First-principles data

formula & space group & theory & net moment [μB per atom] \\
\hline
Rb₂CuPd₂S₄ & #12 & r2SCAN+rVV10 & 0.00 \\
Sr₂AgHgSnBi & #156 & r2SCAN+rVV10 & 0.00 \\
MnFe2P & I-4 & DFT (r2SCAN) & 1.92 \\
TaGe₉ & #14 & DFT (r2SCAN) & 0.00 \\